Computed values

Within r²SCAN+rVV10, Cs1 Te6 Tl3 U2 [C2/m, no. 12] is found to have a cell volume (24 atoms) of 913.4 Å³.
Br4 Te1 W1 [I4, no. 79] was studied in r²SCAN+D4, where its unit-cell volume equals 408.0 Å³, its number of formula units Z equals 2 and its volume per atom equals 34.00 Å³.
Within SevenNet-0 (machine-learned potential), ordered Ta0.5Nb0.5P [P-3m1, no. 164] is found to have a unit cell volume of 128.9 Å³, a number of atoms in the cell of 8 and a volume per atom of 16.12 Å³.
Within r²SCAN+rVV10, Be1 O6 P2 [C2/m, no. 12] is found to have a unit cell volume of 1103 Å³ and a number of atoms in the cell of 72.
Sr3CuAg2As3 [R32] was studied in r²SCAN+D3(BJ), where its unit-cell volume (hexagonal axes, 27 atoms) equals 643.4 Å³.
Within CHGNet 0.3.0 (machine-learned potential), In4SbAs3 [P-43m] is found to have a unit cell volume of 249.0 Å³, a number of atoms in the cell of 8 and a volume per atom of 31.13 Å³.
Within DFT (PBEsol), Ge1 S4 Sb2 [I-4m2, no. 119] is found to have a volume of the unit cell (Z = 2) of 313.2 Å³.
Within DFT (r2SCAN), Ba1 Cu4 Y1 [Pmma, no. 51] is found to have a unit cell volume of 256.3 Å³, a number of atoms in the cell of 12 and a volume per atom of 21.36 Å³.
Within PET-MAD-S 1.6 (machine-learned potential), Se2 Sn1 Sr1 [Imma, no. 74] is found to have a unit cell volume of 935.6 Å³ and a number of formula units Z of 8.
Sc3Ge2 [P4/mbm] was studied in DFT (r2SCAN), where its conventional cell volume (10 atoms) equals 200.1 Å³.
Mo4 Ta1 Ti1 [P4/mmm, no. 123] was studied in revTPSS, where its cell volume V equals 94.62 Å³, its number of atoms in the cell equals 6 and its volume per atom equals 15.77 Å³.
La1 Pt2 Si3 [I4/mmm, no. 139] was studied in DFT (r2SCAN), where its volume of the conventional unit cell (Z = 4) equals 440.9 Å³.
Al1 Cl3 [R-3c, no. 167] was studied in DFT (r2SCAN), where its unit cell volume (hexagonal axes) equals 488.9 Å³ and its number of formula units Z equals 6.
Within DFT (r2SCAN), Zr7Rh6 [R-3m] is found to have a unit-cell volume (hexagonal axes) of 703.7 Å³ and a number of atoms in the cell of 39.
Bi1 Cl1 F2 [P4/mmm, no. 123] was studied in PET-MAD-S 1.6 (machine-learned potential), where its unit cell volume equals 110.8 Å³ and its number of atoms in the cell equals 4.
Within DFT (PBE), SrZrO3 [Pnma] is found to have a volume of the unit cell of 283.4 Å³ and a number of atoms in the cell of 20.
Sr4Ir4Ga2SiGe [I4mm] was studied in BEEF-vdW, where its cell volume equals 569.8 Å³ and its number of atoms in the cell equals 24.
MgZn2S3 [Cc] was studied in MACE-MPA-0 (machine-learned potential), where its unit cell volume (24 atoms) equals 507.8 Å³.
Ag4 Au3 Cu1 Sb4 [I-42m, no. 121] was studied in hybrid DFT (HSE06), where its unit cell volume equals 499.8 Å³ and its number of atoms in the cell equals 24.
Within DFT (r2SCAN), C1 Nb1 Sc1 [Pmmn, no. 59] is found to have a volume of the conventional unit cell of 94.14 Å³ and a number of formula units Z of 2.
Within DFT (r2SCAN), K4Au2PBi [Amm2] is found to have a unit-cell volume (Z = 2) of 514.7 Å³.
Ag1 Al1 Sr2 [P21/m, no. 11] was studied in DFT (PBEsol), where its cell volume V equals 252.4 Å³, its number of formula units Z equals 2 and its volume per atom equals 31.55 Å³.
AgGaSeS [I212121] was studied in SevenNet-l3i5+D3(BJ) (machine-learned potential), where its unit cell volume (Z = 4) equals 366.8 Å³.
Within DFT (r2SCAN), In4 Nd1 Ni1 [Cmcm, no. 63] is found to have a volume of the unit cell of 537.4 Å³, a number of formula units Z of 4 and a volume per atom of 22.39 Å³.
In1 Mn2 Ni4 Sn1 [R-3m, no. 166] was studied in DFT (PBE), where its unit-cell volume (hexagonal axes) equals 333.8 Å³ and its number of atoms in the cell equals 24.
Within PET-OMAD-S (machine-learned potential), Be1 Hg1 S2 [P-4m2, no. 115] is found to have a unit cell volume of 75.99 Å³, a number of formula units Z of 1 and a volume per atom of 19.00 Å³.
C [Fd-3m] was studied in revPBE+D3, where its unit cell volume (8 atoms) equals 44.88 Å³.
Within PET-OMAD-S (machine-learned potential), Ge3 Pb5 [P-43m, no. 215] is found to have a unit-cell volume of 272.4 Å³ and a number of atoms in the cell of 8.
Within DFT (PBEsol), Mg3 Rh4 V1 [R-3m, no. 166] is found to have a volume of the conventional unit cell (hexagonal axes, Z = 3) of 339.7 Å³.
Within DFT (r2SCAN), As1 C1 S2 Y4 [I4/mmm, no. 139] is found to have a unit-cell volume of 336.6 Å³ and a number of atoms in the cell of 16.
Al1 Pt2 Zn1 [P4/mmm, no. 123] was studied in DFT (r2SCAN), where its unit cell volume equals 56.88 Å³, its number of atoms in the cell equals 4 and its volume per atom equals 14.22 Å³.
monoclinic GaAlO3 was studied in MACE-MPA-0+D3(BJ) (machine-learned potential), where its unit cell volume equals 199.3 Å³ and its number of formula units Z equals 4.